Simulation summary

G0W0 from r2SCAN run on KNaAl2Te2S2 (P-1, triclinic) finished: theoretical G₀W₀ gap = 4.13 eV
G0W0 from r2SCAN run on Er2MgSe4 (Pnma, orthorhombic), against: water (remark: 4f levels left out) finished: theoretical G₀W₀ gap = 3.68 eV
G0W0 from r2SCAN run on GeAs2O7 (Pnn2, orthorhombic) finished: theoretical G₀W₀ gap = 5.78 eV